First-principles data

ThAg2K2Te4 (space group C2/m); r²SCAN+rVV10; hole mass (along b): 0.25 m_e; hole mass (along a): 1.6 m_e; hole mass (normal to the ab plane): 5.9 m_e
Rh2GaBa5O11 (space group Pnma); DFT (r2SCAN); hole mass (along b): 5.2 m_e; hole mass (along a): 10 m_e; hole mass (along c): 12 m_e
Ga2AuCuO4 (space group P-6m2); DFT (r2SCAN); hole mass (in the ab plane): 0.49 m_e; hole mass (along c): 29 m_e
CuGd2BaO5 (space group Pnma); DFT (r2SCAN); hole mass (along b): 2.5 m_e; hole mass (along a): 5.3 m_e
alpha-O2AuF6; r²SCAN+rVV10; hole mass (at 2° from b): 2.7 m_e; hole mass (at 19° from c): 5.3 m_e; hole mass (at 19° from the normal to the bc plane): 23 m_e
BeCsAs (space group C2/m); r²SCAN+rVV10; hole mass (along b): 0.15 m_e; hole mass (at 6° from the normal to the ab plane): 17 m_e
UCm6O12 (space group R-3); DFT (r2SCAN); hole mass (in the ab plane): 16 m_e; hole mass (along c): 11 m_e
C8H9BO5 (space group P-1); r²SCAN+rVV10; hole mass (along a): 1.2 m_e; hole mass (at 9° from the normal to the ab plane): 16 m_e
GaS (space group R-3m); r²SCAN+rVV10; hole mass (in the ab plane): 2.3 m_e; hole mass (along c): 0.20 m_e
PdAgCs2O4 (space group Amm2); DFT (r2SCAN); hole mass (along a): 1.7 m_e; hole mass (along b): 18 m_e; hole mass (along c): 20 m_e
RuCd2Ag3O6 (space group C2/m); DFT (r2SCAN); hole mass (along b): 2.0 m_e; hole mass (at 18° from [10−1]): 2.3 m_e; hole mass (at 10° from [101]): 2.6 m_e
CuTeSeCl (space group P2_1/c); r²SCAN+rVV10; hole mass (at 4° from a): 1.7 m_e; hole mass (along b): 1.8 m_e; hole mass (at 4° from the normal to the ab plane): 5.6 m_e
triclinic Sn2P2O7; DFT (r2SCAN); hole mass (at 16° from the normal to the bc plane): 5.9 m_e; hole mass (at 17° from b): 7.1 m_e; hole mass (at 21° from [10−1]): 23 m_e
CaNi(AsO4)(OH) (space group P212121); r²SCAN+U; hole mass (along a): 0.96 m_e
TmHIBr (space group R3m); r²SCAN+rVV10; hole mass (in the ab plane): 0.88 m_e; hole mass (along c): 1.3 m_e
Co2PbSbO6 (space group R3); r²SCAN+U; hole mass (in the ab plane): 12 m_e; hole mass (along c): 14 m_e